DFT results

Sb6O5F8 (P1) by r²SCAN+SOC → spin-orbit-induced spin splitting in the valence band 0.00 meV, SOC-induced conduction-band spin splitting 43 meV, spin-splitting strength α in the conduction band 0.20 eV Å